Simulation summary

r²SCAN run on LiBa3RuIrO9 (space group P63mc), 99Ru Mössbauer spectrum finished: Ru isomer shift relative to Ru metal = 0.08 mm/s, ruthenium nuclear quadrupole coupling e²Qq = -0.14 mm/s, V_zz(Ru) = -1.80 ×10²¹ V/m², EFG asymmetry (Ru) = 0.00
r²SCAN run on CsTlRuF6 (space group Imm2, orthorhombic), Ru-99 Mossbauer data finished: Ru isomer shift relative to Ru metal = -0.32 mm/s, ruthenium nuclear quadrupole coupling e²Qq = 1.66 mm/s, V_zz(Ru) = 21.5 ×10²¹ V/m², EFG asymmetry (Ru) = 0.09